DFT results

HSE06 predicts that the trigonal GaAl3As3Sb (11-20) surface (P3m1) (8.2-Å-thick slab) has a computed minimum direct energy gap of 2.054 eV. r²SCAN predicts that Ti3Ni2In (P4/mmm) has a modulus of elasticity in shear of 55 GPa and a modulus of elasticity of 144 GPa. r²SCAN+U gives CuFe2Nb3O12 (P-1) a volume of 13.3 Å3/atom. rVV10 gives hexagonal VSe2 (P63/mmc) (using the VS2 cell parameters) (remark: without LO-TO splitting) a highest Γ-point phonon frequency of 360 cm^-1. r²SCAN+rVV10 predicts that alpha-TiNBr (Pmmn) (300 K) has a size of cubic forces relative to harmonic forces in per cent for classical thermal motion of 14, a percent 4-phonon contribution to τ⁻¹ of heat-carrying phonons of 10 and a coherences' conductivity κ_C as a percentage of total lattice thermal conductivity of 2. r²SCAN predicts that tetragonal Sr2Pt4Sn3Ge (P-4m2) has an ε_2^inter(3 eV) of 5.6 and an ε_2^inter(5 eV) of 6.6. TASK gives tetragonal ScSF (P4/nmm) a harmonic average of the effective mass of holes over crystal directions of 0.539 mₑ. r²SCAN, against HSE06's band edges gives Sb on S's site in Sr2ZnS3 (Pnma) a donor level below the CBM of 2.35 eV, an E_A − E_V of 1.78 eV and a deepest defect energy level (above the VBM or below the CBM, whichever is closer) of 1.59 eV. r²SCAN gives monoclinic Ni5RuRh4 (C2/m) a Ni 3d PDOS at E_F (states/eV/Ni atom) of 0.91, a Ru 4d PDOS at E_F (states/eV/Ru atom) of 1.06 and a Rh 4d PDOS at E_F (states/eV/Rh atom) of 0.92. r²SCAN+U predicts that rhombohedral MgMn(CO3)2 (R-3) has a specific heat at constant volume at 298 K of 0.766 J g⁻¹ K⁻¹. r²SCAN with HSE06 band edges predicts that interstitial H in LaNb7O12 (P21/c) (in the growth that favours it most) has a formation energy E_f of the defect with charge +1 for a Fermi level at the top of the valence band of -0.51 eV, a formation energy E_f of the defect with charge 0 for a Fermi level at the top of the valence band of 0.65 eV and a formation energy E_f of the defect with charge -1 for a Fermi level at the top of the valence band of 1.96 eV. r²SCAN predicts that Y6MgSi2S14 (P3) has an effective mass of electrons of 0.92 mₑ. r²SCAN gives CrFeCo2 (P4/mmm) an ε_2^inter(3 eV) of 19 and an ε_2^inter(5 eV) of 6.6. DD-r²SCANH gives orthorhombic Ba2Bi2O5 (Ima2) (-4.5% equibiaxial strain in (001)) a computed minimum direct energy gap of 2.724 eV. r²SCAN+rVV10 predicts that rhombohedral LiTlSn2Br6 (R3) has an EFG V_zz (Li) of 0.00 ×10²¹ V/m², an EFG V_zz (Tl) of 1.28 ×10²¹ V/m² and a η_Q(Tl) of 0.00. r²SCAN+rVV10 gives ScAl3N4(010) [wurtzite (11-20)] covered by Pt2B(10-10) a shortest distance across the interface of 1.43 angstrom and an interface dipole potential of 2.14 eV.